Simulation summary

Compound & Space group & Functional & Result \\
\hline
CdO3Sn & C2/m, no. 12 & MACE-MPA-0 (machine-learned potential) & conventional cell volume 289.7 Å³; number of formula units Z 4 \\
Ag4CoSc5 & P4/mmm, no. 123 & r2SCAN+rVV10 & cell volume V 188.1 Å³; number of atoms in the cell 10; volume per atom 18.81 Å³ \\
CdHgMgS3 & Cm, no. 8 & r2SCAN meta-GGA & volume of the unit cell 295.7 Å³; number of formula units Z 2 \\
NbNi & P4/nmm, no. 129 & r2SCAN meta-GGA & volume of the conventional unit cell (Z = 2) 57.54 Å³ \\